First-principles data

hafnium iron platinum antimonide Hf$_2$FePtSb$_2$ [I$\bar{4}$2d, tetragonal]
functional: r²SCAN
C11: 254 GPa
C12: 106 GPa
C13: 98.4 GPa
C33: 261 GPa
C44: 75.6 GPa
C66: 72.7 GPa

platinum silver antimonide Pt$_6$AgSb [Fm$\bar{3}$m, cubic]
functional: r²SCAN
shortest Pt–Ag bond length: 2.83 Å
shortest Pt–Sb bond length: 2.83 Å

Hf$_4$GaPN$_2$ [P$\bar{6}$m2, hexagonal]
functional: r²SCAN
ρλ product along the least favorable axis: 36.3 ×10⁻¹⁶ Ω m²

Zn$_2$Pt$_5$Cu intermetallic [I4/mmm, tetragonal], using the Mg$_2$Pt$_5$Cu cell parameters
functional: r²SCAN
ρ$_{ab}$ (phonon-limited, 300 K): 13.02 μΩ cm
c-axis resistivity due to electron-phonon scattering at 300 K: 13.96 μΩ cm
electron-phonon mass enhancement parameter λ: 0.420
electron mean free path λ (300 K): 8.166 nm

barium manganese ruthenium oxide Ba$_3$MnRu$_2$O$_9$ [P$\bar{3}$m1, trigonal]
functional: r²SCAN+U
remark: without LO-TO splitting
ω$_{max}$(Γ): 701 cm-1

SrSnGe2S6 [C2/c]
functional: r²SCAN+rVV10
main component V$_{zz}$ of the EFG tensor at Ge: -5.73 ×10²¹ V/m²
Ge-site field-gradient asymmetry parameter: 0.83
Ge quadrupolar coupling constant C$_Q$ (absolute value): 27.1 MHz
highest-frequency Ge NQR line: 4.26 MHz

paraelectric SbSI [Pnma, orthorhombic]
functional: GGA-PBEsol
bulk modulus B: 18 GPa

Pd$_3$Zn intermetallic [Pm$\bar{3}$m, cubic]
functional: WC
electronic DOS in a window of about ±0.2 eV centered on the Fermi energy: 1.020 states/eV per atom
mean magnitude of the group velocity on the Fermi surface: 3.599 10⁵ m/s